r2SCAN meta-GGA gives the Al host with Pb solute at T = 600 K a free energy of segregation to grain boundaries of -0.942 eV, a segregation energy at the deepest site of -1.32 eV and a volume added per dissolved atom of 16.9 Å³. r2SCAN meta-GGA gives Zn in Ti at 750 K a free energy of segregation to grain boundaries of -0.240 eV, a segregation energy at the deepest site of -0.237 eV and a volume added per dissolved atom of -4.047 Å³. r2SCAN meta-GGA gives Pd in Ag at 650 K a free energy of segregation to grain boundaries of -0.023 eV, a segregation energy at the deepest site of -0.025 eV and a volume added per dissolved atom of -3.04 Å³.